First-principles data

Crystal & Space group & Method & Result \\
\hline
orthorhombic CaMg2Au & Cmcm & r²SCAN & conventional cell volume 381.8 Å³; number of atoms in the cell 16; volume per atom 23.86 Å³ \\
HfTi2 & C2/m & MACE-MPA-0 (machine-learned potential) & conventional cell volume (12 atoms) 225.9 Å³; volume per atom 18.82 Å³ \\
orthorhombic Zn6SeSTe4 & C222 & Stillinger-Weber (force field) & conventional cell volume 623.7 Å³; number of atoms in the cell 24 \\
hexagonal RbAlSiO4 & P6_3 & PBEsol & conventional cell volume 212.0 Å³; number of atoms in the cell 14 \\